orthorhombic Al6Zn6ErY2 (Fmmm); GGA-PBEsol; volume of the unit cell: 1074 Å³; number of atoms in the cell: 60
tetragonal MoWO6 (P4/mmm); revPBE; volume of the unit cell: 112.9 Å³; number of formula units Z: 1